According to rev-vdW-DF2, Sr₂PbN [Cmcm] has a total spin moment per formula unit of 0.00 μB.